Computed values

[r²SCAN+rVV10] HfSBr (space group R3m, No. 160): reflectance difference between polarizations at 633 nm = 7 points
[r²SCAN+rVV10] Na3Sc4NbO6N2 (space group R-3m): reflectance difference between polarizations at 633 nm = 23 points